Simulation summary

| formula | symmetry | case | theory | remark | result |
|---|---|---|---|---|---|
| AgTiTeO6 | C2/c | - | r2SCAN | - | elastic stiffness constant C46 -1.8 GPa |
| PuO(PO4) | Pnma, orthorhombic | - | r²SCAN+U | - | magnetization M 0.00 Bohr magnetons per atom |
| MgZr2Rh4Zn | R-3m, rhombohedral | - | r2SCAN | - | avg. Bader charge (Mg) 1.58 e; avg. Bader charge (Zr) 1.68 e; avg. Bader charge (Rh) -1.29 e; avg. Bader charge (Zn) 0.22 e |
| C6H11Cl13N2Zn6 | C2, monoclinic | - | r²SCAN+rVV10 | - | nearest-neighbour H–C distance 1.08 angstrom; nearest-neighbour N–C distance 1.33 angstrom; nearest-neighbour Zn–Cl distance 2.22 angstrom |
| MnPdAuZn | I-4m2, tetragonal | - | r2SCAN | - | nearest-neighbour Mn–Au distance 2.70 angstrom; nearest-neighbour Mn–Pd distance 2.70 angstrom; nearest-neighbour Pd–Zn distance 2.70 angstrom |
| film of vanadium disilicide on InGaP2(001) | - | - | r2SCAN | - | interfacial energy per unit area (γ_int) 1.45 J/m^2 |
| Na5Mg2Tl4 | P2/m, monoclinic | - | r2SCAN | - | reflectance at 450 nm 66 %; reflectance at 550 nm 63 %; reflectance at 633 nm 72 %; reflectance at 650 nm 73 % |
| P63/m Nb3Te4(10-10)/I-42d CuBSe2(101) | - | - | r²SCAN+rVV10 with HSE06 band edges | this method failed a lab check: a barrier's change between two metals on one substrate | n-type Schottky barrier height 1.55 eV; p-type Schottky barrier height 0.799 eV |
| AuFe2Zn | P4/mmm, tetragonal | - | r2SCAN | - | lowest zone-center optical phonon frequency (negative if imaginary) 118.1 cm^-1 |
| GdFeO3-type SmTiO3 | - | (100)-oriented surface | r2SCAN | - | NH3 adsorption energy ΔE_ads in the molecular state from r2SCAN -0.92 eV |
| alpha-zinc diphosphide | P43212, tetragonal | N-for-P substitution, 8b site (0.01, 0.02, 0.37), under growth conditions most favorable to the defect | r²SCAN with HSE06 band edges | - | formation energy in the +1 charge state with the Fermi level at the valence band maximum 1.97 eV; formation energy in the 0 charge state with the Fermi level at the valence band maximum 1.70 eV; formation energy in the -2 charge state with the Fermi level at the valence band maximum 6.19 eV |
| SrGaAlTe4 | P4/nbm, tetragonal | (210)-oriented surface, terminated by Te over Sr (out of SrGaAl), Te, Te, GaAl (out of SrGaAl) and Te | r²SCAN+rVV10 | - | surface relaxation Δz of the outer Te atoms (relative to the slab center, outward positive) 0.07 angstrom |